Simulation summary

We ran DFT-r2SCAN on NdNi4Cd (F-43m) and found that its bare Drude plasma energy is 3.17 eV, its ħω of the lowest plasmon is 11.51 eV, its Q_LSP (−ε′/ε″) at 633 nm is 0.47, its solar absorptance of an opaque sample is 39 %, its luminous transmittance T_lum for a 10 nm thin film is 28 % and its average interband ε₂ between 800 and 2500 nm is 49.

When Ca2LaCu6 (P6/mmm) is calculated with DFT-r2SCAN, the bare Drude plasma energy is 4.70 eV, the minimum principal-axis bare plasma energy ħω_p,min is 4.03 eV, the ħω of the lowest plasmon is 9.03 eV, the Q_LSP (−ε′/ε″) at 633 nm is 0.98, the solar absorptance of an opaque sample is 34 % and the luminous transmittance T_lum for a 10 nm thin film is 40 %.